Computed values

zincblende SiSn
functional: PBE
volume of the unit cell: 222.9 Å³
number of formula units Z: 4
volume per atom: 27.86 Å³